DFT results

MgTi2CN2 (space group P-3m1)
functional: r²SCAN
direction-averaged CLTE at 300 K (full QHA with r2SCAN): 9.4 ×10⁻⁶ K⁻¹
r2SCAN phonon-mode CTE compensation ratio −α_neg/α_pos at 300 K: 0.0 %